First-principles data

According to HSE06+SOC, n-type carriers in Ag₂ZnSnTe₃S (Cm) has a highest power factor normalised by the relaxation time at room temperature of 3.4 ×10¹⁰ W/(m K² s), a highest power factor normalised by the relaxation time at 600 K of 12 ×10¹⁰ W/(m K² s) and a highest power factor normalised by the relaxation time at 900 K of 23 ×10¹⁰ W/(m K² s).
At the HSE06+SOC level, n-type carriers in MgHg₃Se₄ (I4̄2m) shows a highest power factor normalised by the relaxation time at room temperature of 1.0 ×10¹⁰ W/(m K² s), a highest power factor normalised by the relaxation time at 600 K of 2.8 ×10¹⁰ W/(m K² s) and a highest power factor normalised by the relaxation time at 900 K of 5.2 ×10¹⁰ W/(m K² s).
According to r2SCAN+SOC, n-type carriers in Cu₂HgGeTe₂Se₂ (C2) (remark: The undoped crystal's own electrons and holes change the coefficient by 10 μV/K or more up to 10¹⁹ per cm³ at 300 K, up to 10¹⁹ at 600 K and up to 10²⁰ at 900 K, and the second set's often at heavier doping and lower temperature too. Those values hang on the overlap, and on giving electrons and holes the same relaxation time. r2SCAN can close a real gap. HSE06 gives these bands a gap of 0.34 eV) has a highest power factor normalised by the relaxation time at room temperature of 3.8 ×10¹⁰ W/(m K² s), a highest power factor normalised by the relaxation time at 600 K of 11 ×10¹⁰ W/(m K² s) and a highest power factor normalised by the relaxation time at 900 K of 20 ×10¹⁰ W/(m K² s).
According to r2SCAN+SOC, electrons in K2CuP (Cmcm) has a peak thermoelectric power factor per relaxation time at room temperature for a thermopower magnitude of 100 μV/K or more of 3.5 ×10¹⁰ W/(m K² s), a peak thermoelectric power factor per relaxation time at 600 K for a thermopower magnitude of 100 μV/K or more of 10 ×10¹⁰ W/(m K² s) and a peak thermoelectric power factor per relaxation time at 900 K for a thermopower magnitude of 100 μV/K or more of 23 ×10¹⁰ W/(m K² s).
At the r2SCAN+SOC level, p-type transport in Ca₂AuN (Cmcm) (remark: The undoped crystal's own electrons and holes change the coefficient by 10 μV/K or more up to 10²⁰ per cm³ at 300 K, up to 10²⁰ at 600 K and up to 10²¹ at 900 K, and the second set's often at heavier doping and lower temperature too. Those values, of which some even have their sign reversed, hang on the overlap, and on giving electrons and holes the same relaxation time. r2SCAN can close a real gap. HSE06 gives these bands no gap) shows a highest power factor normalised by the relaxation time at 600 K of 17 ×10¹⁰ W/(m K² s) and a highest power factor normalised by the relaxation time at 900 K of 9.7 ×10¹⁰ W/(m K² s).
At the HSE06+SOC level, n-type carriers in Ba₄Si₂Te₅Se₃ (P1) shows a highest power factor normalised by the relaxation time at room temperature of 8.3 ×10¹⁰ W/(m K² s), a highest power factor normalised by the relaxation time at 600 K of 17 ×10¹⁰ W/(m K² s) and a highest power factor normalised by the relaxation time at 900 K of 26 ×10¹⁰ W/(m K² s).
According to r2SCAN+SOC, n-type carriers in BaCu₂P₄ (Fddd) (remark: The undoped crystal's own electrons and holes change the coefficient by 10 μV/K or more up to 10²¹ per cm³ at 300 K, up to 10²¹ at 600 K and up to 10²¹ at 900 K, and the second set's often at heavier doping and lower temperature too. Those values, of which some even have their sign reversed, hang on the overlap, and on giving electrons and holes the same relaxation time. r2SCAN can close a real gap. HSE06 gives these bands no gap) has a highest power factor normalised by the relaxation time at room temperature of 1.1 ×10¹⁰ W/(m K² s), a highest power factor normalised by the relaxation time at 600 K of 3.3 ×10¹⁰ W/(m K² s) and a highest power factor normalised by the relaxation time at 900 K of 4.7 ×10¹⁰ W/(m K² s).
According to HSE06+SOC, n-type carriers in BaSrCaMgSi₂O₈ (P3m1) has a highest power factor normalised by the relaxation time at room temperature of 3.0 ×10¹⁰ W/(m K² s), a highest power factor normalised by the relaxation time at 600 K of 9.8 ×10¹⁰ W/(m K² s) and a highest power factor normalised by the relaxation time at 900 K of 18 ×10¹⁰ W/(m K² s).
At the r2SCAN+SOC level, electrons in Cu2InAlSe2S2 (C2) (remark: The undoped crystal's own electrons and holes change the coefficient by 10 μV/K or more up to 10¹⁸ per cm³ at 900 K, and the second set's often at heavier doping and lower temperature too. Those values hang on the gap, and on giving electrons and holes the same relaxation time. r2SCAN usually makes a gap too narrow. HSE06 gives these bands a gap of 1.71 eV) shows a peak thermoelectric power factor per relaxation time at 900 K for a thermopower magnitude of 100 μV/K or more of 7.5 ×10¹⁰ W/(m K² s).
According to hybrid DFT (HSE06), p-type transport in erbium oxysulfide (P3̄m1) has a highest power factor normalised by the relaxation time at room temperature of 17 ×10¹⁰ W/(m K² s), a highest power factor normalised by the relaxation time at 600 K of 34 ×10¹⁰ W/(m K² s) and a highest power factor normalised by the relaxation time at 900 K of 48 ×10¹⁰ W/(m K² s).
According to HSE06+SOC, electrons in BaSn2O2(OH)2 (P21/m) has a highest power factor normalised by the relaxation time at room temperature of 7.9 ×10¹⁰ W/(m K² s), a highest power factor normalised by the relaxation time at 600 K of 25 ×10¹⁰ W/(m K² s) and a highest power factor normalised by the relaxation time at 900 K of 44 ×10¹⁰ W/(m K² s).
At the HSE06+SOC level, n-type carriers in La₃CuSiS₇ (P6₃) shows a highest power factor normalised by the relaxation time at room temperature of 6.8 ×10¹⁰ W/(m K² s), a highest power factor normalised by the relaxation time at 600 K of 13 ×10¹⁰ W/(m K² s) and a highest power factor normalised by the relaxation time at 900 K of 17 ×10¹⁰ W/(m K² s).
According to HSE06+SOC, n-type carriers in potassium carbodiimide (C2/m) has a highest power factor normalised by the relaxation time at room temperature of 3.6 ×10¹⁰ W/(m K² s), a highest power factor normalised by the relaxation time at 600 K of 9.9 ×10¹⁰ W/(m K² s) and a highest power factor normalised by the relaxation time at 900 K of 18 ×10¹⁰ W/(m K² s).
According to r2SCAN+SOC, p-type transport in Ag₂ZnSiTe₄ (I4̄) (remark: The undoped crystal's own electrons and holes change the coefficient by 10 μV/K or more up to 10¹⁸ per cm³ at 900 K, and the second set's often at heavier doping and lower temperature too. Those values hang on the gap, and on giving electrons and holes the same relaxation time. r2SCAN usually makes a gap too narrow. HSE06 gives these bands a gap of 1.38 eV) has a peak thermoelectric power factor per relaxation time at room temperature for a thermopower magnitude of 100 μV/K or more of 5.7 ×10¹⁰ W/(m K² s).
At the HSE06+SOC level, electrons in Ba2Ti7O16 (R-3) (remark: The electrons are so heavy that they may hop rather than move in bands, which the calculation assumes) shows a highest power factor normalised by the relaxation time at room temperature of 18 ×10¹⁰ W/(m K² s), a highest power factor normalised by the relaxation time at 600 K of 25 ×10¹⁰ W/(m K² s) and a highest power factor normalised by the relaxation time at 900 K of 27 ×10¹⁰ W/(m K² s).
According to r2SCAN+SOC, n-type carriers in Ag₂SiSe₃ (Cc) has a highest power factor normalised by the relaxation time at room temperature of 2.0 ×10¹⁰ W/(m K² s), a highest power factor normalised by the relaxation time at 600 K of 5.3 ×10¹⁰ W/(m K² s) and a highest power factor normalised by the relaxation time at 900 K of 11 ×10¹⁰ W/(m K² s).
At the HSE06+SOC level, p-type transport in AgCuAl₂Te₄ (I4̄2m) shows a highest power factor normalised by the relaxation time at room temperature of 5.9 ×10¹⁰ W/(m K² s), a highest power factor normalised by the relaxation time at 600 K of 24 ×10¹⁰ W/(m K² s) and a highest power factor normalised by the relaxation time at 900 K of 48 ×10¹⁰ W/(m K² s).
At the r2SCAN+SOC level, p-type transport in potassium niobium oxide (Amm2) shows a highest power factor normalised by the relaxation time at room temperature of 27 ×10¹⁰ W/(m K² s), a highest power factor normalised by the relaxation time at 600 K of 58 ×10¹⁰ W/(m K² s) and a highest power factor normalised by the relaxation time at 900 K of 82 ×10¹⁰ W/(m K² s).
According to r2SCAN+SOC, n-type carriers in holmium trihydride (P3̄c1) (remark: The undoped crystal's own electrons and holes change the coefficient by 10 μV/K or more up to 10¹⁹ per cm³ at 300 K, up to 10²⁰ at 600 K and up to 10²⁰ at 900 K, and the second set's often at heavier doping and lower temperature too. Those values, of which some even have their sign reversed, hang on the gap, and on giving electrons and holes the same relaxation time. r2SCAN usually makes a gap too narrow. In the DFT code and without spin-orbit coupling, HSE06 gives these bands a gap of 0.18 eV) has a highest power factor normalised by the relaxation time at room temperature of 2.4 ×10¹⁰ W/(m K² s), a highest power factor normalised by the relaxation time at 600 K of 6.6 ×10¹⁰ W/(m K² s) and a highest power factor normalised by the relaxation time at 900 K of 12 ×10¹⁰ W/(m K² s).
At the HSE06+SOC level, holes in Ca[B(OH)4]2·2H2O (P2/c) shows a highest power factor normalised by the relaxation time at room temperature of 7.5 ×10¹⁰ W/(m K² s), a highest power factor normalised by the relaxation time at 600 K of 11 ×10¹⁰ W/(m K² s) and a highest power factor normalised by the relaxation time at 900 K of 11 ×10¹⁰ W/(m K² s).
According to r2SCAN+SOC, holes in Ag2SnSe3 (Imm2) (remark: The undoped crystal's own electrons and holes change the coefficient by 10 μV/K or more up to 10²⁰ per cm³ at 300 K, up to 10²⁰ at 600 K and up to 10²⁰ at 900 K, and the second set's often at heavier doping and lower temperature too. Those values, of which some even have their sign reversed, hang on the overlap, and on giving electrons and holes the same relaxation time. r2SCAN can close a real gap) has a peak thermoelectric power factor per relaxation time at 900 K for a thermopower magnitude of 100 μV/K or more of 15 ×10¹⁰ W/(m K² s).
According to HSE06+SOC, n-type carriers in ZnBeS₂ (Pmn2₁) has a peak thermoelectric power factor per relaxation time at room temperature for a thermopower magnitude of 100 μV/K or more of 4.6 ×10¹⁰ W/(m K² s).
According to HSE06+SOC, p-type transport in CaAg₂SiTe₄ (I4̄2m) has a highest power factor normalised by the relaxation time at room temperature of 9.4 ×10¹⁰ W/(m K² s), a highest power factor normalised by the relaxation time at 600 K of 27 ×10¹⁰ W/(m K² s) and a highest power factor normalised by the relaxation time at 900 K of 39 ×10¹⁰ W/(m K² s).
According to r2SCAN+SOC, holes in BaPd(SeO3)2 (C2/c) has a highest power factor normalised by the relaxation time at room temperature of 4.9 ×10¹⁰ W/(m K² s), a highest power factor normalised by the relaxation time at 600 K of 10 ×10¹⁰ W/(m K² s) and a highest power factor normalised by the relaxation time at 900 K of 12 ×10¹⁰ W/(m K² s).